Computed values

MACE-MPA-0 (machine-learned potential) predicts that Sn2MgAs2(11-20) in R-3m (t_film = 6.1 Å) has an E_surf of 0.50 J/m².

LDA predicts that ZnRhIrSi(110) in F-43m (t_film = 6.3 Å) (remark: doubtful: it includes the strain energy of another functional's geometry) has an E_surf of 2.04 J/m².